Calculations on wurtz-kesterite SnZnLi$_{2}$Se$_{4}$ with r²SCAN yield an elastic constant C$_{11}$ of 67.8 GPa, an elastic constant C$_{12}$ of 20.1 GPa, an elastic constant C$_{13}$ of 20.3 GPa, an elastic constant C$_{22}$ of 60.0 GPa, an elastic constant C$_{23}$ of 27.6 GPa and an elastic constant C$_{33}$ of 51.2 GPa.
With DD-RSH-CAM, we obtain for interstitial H in AgBS2 [R3c] a (-/+) charge transition level above the VBM of 1.71 eV and a (-/+) charge transition level below the CBM of 2.15 eV.
Calculations on antisite niobium on the gallium sublattice (NbGa) in NbGaBa$_{2}$O$_{6}$ [Fm-3m] with HSE yield a (+/2+) charge transition level above the VBM of 3.69 eV, a (+/2+) charge transition level below the CBM of 1.12 eV, a (0/+) charge transition level above the VBM of 3.90 eV, a (0/+) charge transition level below the CBM of 0.91 eV, a (-/0) charge transition level above the VBM of 3.98 eV and a (-/0) charge transition level below the CBM of 0.83 eV.
Calculations on wurtzite aluminum antimonide with r²SCAN+rVV10 yield an electron density-of-states effective mass of 2.3 m0, a N$_{c}$ at 300 K of 8.6e+19 cm⁻³, an energy separation to the next conduction band of 0.13 eV, an effective mass of a hole (m*$_{h}$) of 0.57 m0, a valence band DOS mass of 0.92 m0 and an effective density of states at the valence band edge at 300 K of 2.2e+19 cm⁻³. When AlSb (zincblende, F-43m) is measured, the hole mass is 0.4 m_e (300 K).
Calculations on neodymium substituting for zinc (NdZn) in Zn$_{3}$Te$_{2}$Se [Cc] (lattice site 4a (0 0.08 0), growth environment most favourable for its incorporation) with r²SCAN+rVV10 with HSE06 band edges (remark: further charges may be stable) yield a formation energy ΔE$_{f}$ with the Fermi level at the center of the bandgap of 1.73 eV.
Calculations on BaAu [Pnma] with r²SCAN yield a Drude plasma energy of 2.9 eV, an rms electron speed at E$_{F}$ of 0.40 ×10⁶ m/s, a total density of states at E$_{F}$ (spin up + spin down) of 0.66 per eV per atom, a dimensionless electron–phonon coupling (EPC) strength λ of 0.36, an electron-phonon coupling parameter for transport of 0.35 and a phonon energy at 50% of the integrated transport EPC strength λ$_{tr}$ of 6.5 meV.
With r²SCAN+rVV10, we obtain for Cs2FeGaS4 [C2] an electron effective mass m* of 32.00 m0.
Calculations on RhSbS$_{3}$ [Pnma] with r²SCAN yield a hole effective mass along a of 0.44 m0, a hole effective mass along the b axis of 0.62 m0 and a m$_{h}$* along c of 1.6 m0.
Calculations on electrons in Ag2As3 [C2/m] with r²SCAN+SOC (remark: The undoped crystal's own electrons and holes change the coefficient by 10 μV/K or more up to 10¹⁹ per cm³ at 600 K and up to 10¹⁹ at 900 K, and the second set's often at heavier doping and lower temperature too. Those values hang on the gap, and on giving electrons and holes the same relaxation time. r2SCAN usually makes a gap too narrow. HSE06 gives these bands a gap of 0.75 eV) yield a (S²σ/τ)_max at T = 300 K of 9.8 ×10¹⁰ W/(m K² s), a (S²σ/τ)_max at T = 600 K of 31 ×10¹⁰ W/(m K² s) and a (S²σ/τ)_max at T = 900 K of 52 ×10¹⁰ W/(m K² s).
With rVV10, we obtain for a neutral missing indium atom (VIn) in InTeI [C2/m] (36-atom simulation cell) a net spin magnetisation per cell of 1 Bohr magnetons and a maximum atom-resolved spin moment of 0.339 Bohr magnetons.
With r²SCAN, we obtain for Pd8Au2In [C2/m] an In 5p electron count per atom (filled states) of 1.9 and an occupied In 5p band center relative to the Fermi level of -3.62 eV.
Calculations on hafnium digermanide (HfGe$_{2}$) [Cmcm] with r²SCAN yield an elastic constant C$_{44}$ of 73.7 GPa, an elastic constant C$_{55}$ of 106 GPa and an elastic constant C$_{66}$ of 68.2 GPa.
Calculations on Zn$_{2}$Na$_{2}$O$_{3}$ [P4$_{3}$2$_{1}$2] with r²SCAN yield a vibrational contribution to the free energy at 50 K of 51 meV per atom, a vibrational contribution to the free energy at 100 K of 49 meV per atom, a vibrational contribution to the free energy at 200 K of 37 meV per atom, a vibrational contribution to the free energy at 298 K of 16 meV per atom, a vibrational contribution to the free energy at 600 K of -87 meV per atom and a vibrational contribution to the free energy at 1000 K of -281 meV per atom.
With r²SCAN and r²SCAN+rVV10, we obtain for C$_{2}$H$_{9}$Ag$_{2}$N$_{2}$S$_{3}$Sb [Pc] a refractive index n$_{b}$ (E ∥ b) of 1.976, an index of refraction (polarization at polar angle 50° from z, azimuth 180° from x) of 2.249 and an index of refraction (polarization at polar angle 40° from z, azimuth 0° from x) of 2.325.
With r²SCAN, we obtain for lutetium oxysulfate (Lu$_{2}$O$_{2}$(SO$_{4}$)) [C2/c] a heat of formation of -2.9 eV/atom.
With r²SCAN, we obtain for NpLi$_{3}$S$_{4}$ [P2/c] an energy above the convex hull of 42 meV per atom, a cohesion energy of 4.14 eV/atom, a theoretical density of 4.24 g/cm^3 and a SOC-corrected formation energy of -1.542 eV/atom.